Calculated properties

formula; symmetry; theory; result
Mo3ReV4; Fmmm, No. 69; HISS; "unit cell volume 448.1 Å³; number of atoms in the cell 32"
In2O6Ru; I-42m, No. 121; r2SCAN meta-GGA; "unit cell volume 230.4 Å³; number of atoms in the cell 18"
Pb4SSeTe2; Fmmm, No. 69; GFN1-xTB (tight binding); "unit-cell volume 1740 Å³; number of formula units Z 8"
BaCaGa; P4/nmm, No. 129; r²SCAN+SOC; "unit cell volume (6 atoms) 215.7 Å³; volume per atom 35.95 Å³"
BiCuO2; C2/m, No. 12; r2SCAN meta-GGA; unit cell volume (Z = 4) 275.0 Å³
AlAs2Ga3P2; Pmm2, No. 25; PET-MAD-S 1.6 (machine-learned potential); "unit cell volume 172.5 Å³; number of formula units Z 1"
AuCa3Pt2; Cmmm, No. 65; PET-MAD-S 1.6 (machine-learned potential); "volume of the conventional unit cell 259.7 Å³; number of atoms in the cell 12"
Li2MnO6W; R3, No. 146; r2SCAN meta-GGA; "unit cell volume (hexagonal axes) 282.9 Å³; number of formula units Z 3; volume per atom 9.430 Å³"
BNZr2; Cmcm, No. 63; MS1; unit-cell volume (Z = 4) 205.8 Å³
ordered In0.25Al0.75N; Cm, No. 8; PET-MAD-S 1.6 (machine-learned potential); volume of the unit cell (16 atoms) 185.9 Å³
AgAsSe2; R-3m, No. 166; BLYP; "unit cell volume (hexagonal axes) 284.2 Å³; number of atoms in the cell 12; volume per atom 23.68 Å³"
CGaHf2; P6_3/mmc, No. 194; MS0; "unit cell volume 127.5 Å³; number of atoms in the cell 8"